| Compound | Symmetry | Case | Method | Remark | Result |
|---|---|---|---|---|---|
| TiW3 | Pmm2 | on the lattice of W3Mo | r2SCAN+rVV10+SOC | doubtful | electronic density of states near the Fermi level (within about 0.2 eV) 0.809 states/eV per atom |
| PdPt2Sb2 | R-3m | -2% uniaxial strain along [1-100] | DFT-PBEsol | - | electronic density of states near the Fermi level (within about 0.2 eV) 0.364 states/eV per atom; strain energy Es 1.465 meV/atom; σ_uniaxial (tensile > 0) -1.179 GPa |
| RuTa6V | I4/mmm | - | DFT (LDA) | - | electronic density of states near the Fermi level (within about 0.2 eV) 0.961 states/eV per atom |
| GaMgRu | - | (110) slab, about 14 Å thick, with Al for the outermost Ga | DFT-PBEsol | - | electronic density of states near the Fermi level (within about 0.2 eV) 0.549 states/eV per atom |
| CdHg3S3Se | R3m | - | DFT-PBEsol | - | electronic density of states near the Fermi level (within about 0.2 eV) 0.422 states/eV per atom |
| CFe3 | R-3c | spins 120° order | DFT (LDA) | - | electronic density of states near the Fermi level (within about 0.2 eV) 1.213 states/eV per atom; largest single-site spin moment (m_max) 1.363 Bohr magnetons; total energy with respect to the ferromagnetically initialised state 80.52 meV per Fe atom |
| Sc4PSeS2 | P2/m | +2% biaxial strain in the (100) plane, other dimensions held | DFT-PBEsol | - | electronic density of states near the Fermi level (within about 0.2 eV) 0.447 states/eV per atom; strain energy Es 9.436 meV/atom; mean biaxial stress (tension positive) 4.175 GPa |
| Cu2SSnTe2 | P3m1 | - | r2SCAN-L | doubtful | electronic density of states near the Fermi level (within about 0.2 eV) 0.680 states/eV per atom |
| Ge2Mg4PdPt | - | (11-20) slab, about 9 Å thick, with Cd for the outermost Mg | DFT-r2SCAN | - | electronic density of states near the Fermi level (within about 0.2 eV) 0.261 states/eV per atom |
| L11 PtCu | R-3m | - | DFT-HSE06 | - | electronic density of states near the Fermi level (within about 0.2 eV) 0.289 states/eV per atom; average electron speed at the Fermi level 10.73 10⁵ m/s |
| Au5Cu4Ga2 | C2/m | (100) surface plane, 12.8 Å film | DFT-HSE06 | - | electronic density of states near the Fermi level (within about 0.2 eV) 0.263 states/eV per atom |
| Ti4SiC2S | P-6m2 | - | DFT-PBEsol | - | electronic density of states near the Fermi level (within about 0.2 eV) 0.341 states/eV per atom; Voigt–Reuss–Hill shear modulus 138.4 GPa; Hill-averaged Young's modulus 332.2 GPa; C11 340.8 GPa; C12 91.48 GPa; C13 109.7 GPa |
| Cr8N | P42/mnm | (100) surface plane, 8.2 Å film | DFT-r2SCAN | - | electronic density of states near the Fermi level (within about 0.2 eV) 0.930 states/eV per atom |
| D022 NbPd3 | - | -1.2% biaxial strain in the (001) plane | SCAN | - | electronic density of states near the Fermi level (within about 0.2 eV) 0.426 states/eV per atom; average electron speed at the Fermi level 4.895 10⁵ m/s; strain energy Es 4.566 meV/atom; mean biaxial stress (tension positive) -4.085 GPa |
| InGa2N2As | P3m1 | - | DFT (LDA) | - | electronic density of states near the Fermi level (within about 0.2 eV) 0.101 states/eV per atom |
| Al4Co2TaTi | Pmm2 | - | vdW-DF3-opt2 | - | electronic density of states near the Fermi level (within about 0.2 eV) 0.402 states/eV per atom |
| Nb5Se4 | I4/m | +1% biaxial strain in the (110) plane | DFT-HSE06 | - | electronic density of states near the Fermi level (within about 0.2 eV) 0.400 states/eV per atom |
| SbSnTe3 | P21/m | 2D sheet, 1 layer | rVV10 | - | electronic density of states near the Fermi level (within about 0.2 eV) 0.536 states/eV per atom |
| NiRu2 | P-3m1 | +0.8% biaxial strain in the (0001) plane | TM | - | electronic density of states near the Fermi level (within about 0.2 eV) 1.437 states/eV per atom; average electron speed at the Fermi level 3.532 10⁵ m/s; strain energy Es 3.043 meV/atom; mean biaxial stress (tension positive) 5.054 GPa |
| Ba2MgSr8 | C2/m | (100) surface plane, 8.3 Å film | HSE12s | - | electronic density of states near the Fermi level (within about 0.2 eV) 1.304 states/eV per atom |
| Pd4Ti | I4/m | (110) surface plane, 4.4 Å film | DFT-PBEsol | - | electronic density of states near the Fermi level (within about 0.2 eV) 1.049 states/eV per atom |
| PbS | Pm-3m | - | rSCAN | - | electronic density of states near the Fermi level (within about 0.2 eV) 0.243 states/eV per atom; average electron speed at the Fermi level 3.836 10⁵ m/s |
| BP | Fm-3m | - | DFT-HSE06 | - | electronic density of states near the Fermi level (within about 0.2 eV) 0.345 states/eV per atom; average electron speed at the Fermi level 12.03 10⁵ m/s |
| Hf2Si | I4/mcm | -1.2% biaxial strain in the (001) plane | DFT-HSE06 | - | electronic density of states near the Fermi level (within about 0.2 eV) 0.339 states/eV per atom; strain energy Es 4.996 meV/atom; mean biaxial stress (tension positive) -3.647 GPa |
| C4GePbSi4 | Cm | - | DFT-HSE06 | - | electronic density of states near the Fermi level (within about 0.2 eV) 0.086 states/eV per atom |
| GeNbTa | Pnma | (001) surface plane, 8.4 Å film | BEEF-vdW | - | electronic density of states near the Fermi level (within about 0.2 eV) 0.632 states/eV per atom |
| Al4Ir2Mn | R-3m | (0001) surface plane, 6.7 Å film | DFT-HSE06 | - | electronic density of states near the Fermi level (within about 0.2 eV) 0.379 states/eV per atom; DOS spin polarization near EF -39.44 %; largest single-site spin moment (m_max) 3.989 Bohr magnetons |
| Hf6Bi2As | P-62m | on the lattice of Hf6Sb2As | DFT-r2SCAN | - | electronic density of states near the Fermi level (within about 0.2 eV) 0.601 states/eV per atom; Voigt–Reuss–Hill shear modulus 54.10 GPa; Hill-averaged Young's modulus 143.9 GPa; C11 208.3 GPa; C12 122.1 GPa; C13 106.1 GPa |
| NbPtSi2 | P4/nmm | - | DFT-PBEsol | - | electronic density of states near the Fermi level (within about 0.2 eV) 0.501 states/eV per atom; Voigt–Reuss–Hill shear modulus 105.6 GPa; Hill-averaged Young's modulus 266.3 GPa; C11 316.4 GPa; C12 181.1 GPa; C13 106.2 GPa |
| HfMo2N2 | Immm | - | r2SCAN+rVV10 | - | electronic density of states near the Fermi level (within about 0.2 eV) 0.434 states/eV per atom |
| SmFe2C2 | I4/mmm | +3% biaxial strain in the (100) plane | DFT-r2SCAN | doubtful | electronic density of states near the Fermi level (within about 0.2 eV) 0.982 states/eV per atom; DOS spin polarization near EF 66.76 %; largest single-site spin moment (m_max) 5.351 Bohr magnetons |
| Ca4La2AlInO2 | I4/mmm | - | DFT-r2SCAN | - | electronic density of states near the Fermi level (within about 0.2 eV) 0.161 states/eV per atom |